compound; symmetry; functional; result
PtTe; P42/mmc; Boltzmann equation in r2SCAN; "share of the lattice thermal conductivity that is tunnelling between modes at 300 K by the Boltzmann equation in r2SCAN 0.37 %; mean width of the phonons, as a share of their frequency, at 300 K by the Boltzmann equation in r2SCAN 0.49 %"
Pd3Bi2; #72; r²SCAN; "plasma frequency 4.19 eV; rms Fermi velocity 6.12 ×10⁵ m/s; resistivity times mean free path 19.3 ×10⁻¹⁶ Ω m²; lowest plasma frequency 3.80 eV; highest plasma frequency 4.76 eV; resistivity times mean free path along best axis 16.4 ×10⁻¹⁶ Ω m²"
CsRbTiSe2S; #12; r2SCAN+rVV10; "mean Bader charge (Cs) 0.81 e; mean Bader charge (Rb) 0.82 e; mean Bader charge (Ti) 1.71 e; mean Bader charge (Se) -1.09 e; mean Bader charge (S) -1.15 e"
Cs2P3; #70; r2SCAN+rVV10; "electrons per atom (filled shells, Cs 5p) 6.0; band centre from the valence band top (filled shells, Cs 5p) -9.23 eV; electrons per atom (filled shells, P 3p) 3.8; band centre from the valence band top (filled shells, P 3p) -3.14 eV"